Computed values

Pd9Au2Sb in #123; r2SCAN; real relative permittivity (n² − k²) at 633 nm -9.7; imaginary part of the dielectric function at 633 nm 18
Sc5Mg2RuIr2 in P4/mbm; r2SCAN; density of states at the Fermi level 0.92 per eV per atom
Tl2ReBr6 in #12; r2SCAN+rVV10 (remark: not the ground state); computed band gap 1.19 eV
BaIrO4 in #6; r2SCAN; bulk modulus B 80 GPa